When Eu2IrGa3 in No. 194 is calculated with DFT (r2SCAN), the colour CIELAB (L*) is 76, the colour CIELAB (a*) is -2, the colour CIELAB (b*) is 4 and the colour CIELAB (C*) is 4.